Calculated properties

compound; symmetry; method; result
Ag1 Au1 Cs2 P2 Rb2; C2, no. 5; PBEsol; "unit cell volume 508.8 Å³; number of formula units Z 2; volume per atom 31.80 Å³"
Ag1 Al4 Cu4 Rh1; P4/m, no. 83; LDA; "unit cell volume 127.6 Å³; number of formula units Z 1; volume per atom 12.76 Å³"
Ca4GeSe5; P21/m; r²SCAN; "unit cell volume (Z = 2) 513.6 Å³; volume per atom 25.68 Å³"
Ba1 I6 Th1; Pmma, no. 51; r²SCAN; "unit cell volume (16 atoms) 681.8 Å³; volume per atom 42.61 Å³"
As4 Ba1 Mg2 Sr3; Cm, no. 8; PBEsol; "unit cell volume 580.0 Å³; number of formula units Z 2"
Cu1 Ga2 Ni1 Zn4; P4/mmm, no. 123; r²SCAN; unit cell volume (8 atoms) 111.0 Å³
Cl5 Ga1 Hg2; Cmme, no. 67; r²SCAN+rVV10; "unit cell volume 1055 Å³; number of formula units Z 4"
B2 C1 Nb1 V2; P-3m1, no. 164; PBE; unit cell volume (6 atoms) 62.06 Å³
Au2 Pd1 Ta3; P4/mmm, no. 123; r²SCAN; "unit cell volume 101.2 Å³; number of formula units Z 1"
Hf2NbIr9; P-3m1; AM05; unit cell volume (Z = 1) 178.0 Å³
L12 AuCu3; Pm-3m; WC; "unit cell volume 51.57 Å³; number of formula units Z 1"
Rb2 Te4 Tl1 U1; P2/m, no. 10; r²SCAN+rVV10; "unit cell volume 311.2 Å³; number of atoms in the cell 8; volume per atom 38.90 Å³"
RbS; P-62m; r²SCAN+rVV10; unit cell volume (12 atoms) 406.0 Å³
Se1 Te2 V3; Pmma, no. 51; r²SCAN+rVV10; "unit cell volume 1517 Å³; number of atoms in the cell 72"
Ge2 Li2 Te3; Cm, no. 8; r²SCAN; "unit cell volume 366.9 Å³; number of formula units Z 2"
Co1 Fe1 Ni1; C2/m, no. 12; PET-OMat-S (machine-learned potential); "unit cell volume 133.2 Å³; number of atoms in the cell 12"
Ru1 Ta1 Ti1 W1; P4mm, no. 99; MACE-MPA-0 (machine-learned potential); "unit cell volume (4 atoms) 63.85 Å³; volume per atom 15.96 Å³"
Mn1 Na4 O4; P-1, no. 2; r²SCAN; unit cell volume (Z = 2) 237.1 Å³
C6F4BrNO; P21; r²SCAN+D3(BJ); "unit cell volume (26 atoms) 365.9 Å³; volume per atom 14.07 Å³"
Cl7 Cs4 Ge2 I1; Cm, no. 8; r²SCAN+rVV10; "unit cell volume 1013 Å³; number of formula units Z 2; volume per atom 36.17 Å³"
Ba6 Br1 H2 N3; C2/m, no. 12; r²SCAN; unit cell volume (24 atoms) 636.7 Å³
Hg1 S1 Se2 Zn2; Cm, no. 8; PET-MAD-S 1.6 (machine-learned potential); "unit cell volume 283.7 Å³; number of formula units Z 2; volume per atom 23.64 Å³"
Ca1 Mn2 P2; I4/mmm, no. 139; PBEsol; "unit cell volume 143.3 Å³; number of atoms in the cell 10; volume per atom 14.33 Å³"
MgCuSn; Pnma; r²SCAN; unit cell volume (12 atoms) 226.9 Å³
Ag2 Ba1 S2; P-3m1, no. 164; HSE12; "unit cell volume 121.1 Å³; number of atoms in the cell 5"
Fe1 La2 Os1 Si4; Amm2, no. 38; PBEsol; unit cell volume (16 atoms) 291.4 Å³
Au1 Rh4 Sc5; P4/mmm, no. 123; r²SCAN; "unit cell volume 171.3 Å³; number of atoms in the cell 10"
Be3 S4 Te2 Zn3; P3m1, no. 156; PBEsol; "unit cell volume 231.7 Å³; number of atoms in the cell 12"
Ga2 Mg1; P6/mmm, no. 191; optB88-vdW; "unit cell volume 56.71 Å³; number of formula units Z 1; volume per atom 18.90 Å³"
Ca4 S5 Sr1; R-3m, no. 166; PBEsol; "unit cell volume (hexagonal axes) 697.2 Å³; number of formula units Z 3"
Ag3 Al7; C2/m, no. 12; r²SCAN; "unit cell volume 327.2 Å³; number of atoms in the cell 20"
Cr1 Fe2 Ru1; I-4m2, no. 119; MACE-MPA-0 (machine-learned potential); unit cell volume (Z = 2) 95.20 Å³